DFT results

formula & space group & method & result \\
\hline
Ga$_4$Pd$_2$RuLa & R$\bar{3}$m & r2SCAN & energy above hull 77 meV/atom; cohesive energy 4.37 eV/atom; states at Fermi level 0.42 per eV per atom; unenhanced Sommerfeld coefficient 8.00 mJ/(mol K²); density 8.55 g/cm³ \\
Pt$_4$MgLa$_2$Si$_3$ & P$\bar{4}$m2 & r2SCAN & energy above hull 14 meV/atom; cohesive energy 5.77 eV/atom; states at Fermi level 0.40 per eV per atom; unenhanced Sommerfeld coefficient 9.5 mJ/(mol K²); density 10.3 g/cm³; formation energy with spin-orbit coupling -1.121 eV/atom \\
Li$_2$VSiO$_5$ (lithium vanadyl silicate) & P4/nmm & r2SCAN+U & vibrational entropy (50 K) 6.3 J/(mol K); vibrational entropy (100 K) 27.9 J/(mol K); vibrational entropy (200 K) 84.6 J/(mol K); vibrational entropy (298 K) 138.6 J/(mol K); vibrational entropy (600 K) 263.7 J/(mol K); vibrational entropy (1000 K) 369.9 J/(mol K) \\
GaSi$_3$C$_3$N & Pm & r2SCAN & isochoric heat capacity (50 K) 4.8 J/(mol K); isochoric heat capacity (100 K) 25.6 J/(mol K); isochoric heat capacity (200 K) 74.4 J/(mol K); isochoric heat capacity (298 K) 113.6 J/(mol K); isochoric heat capacity (600 K) 168.8 J/(mol K); isochoric heat capacity (1000 K) 187.2 J/(mol K) \\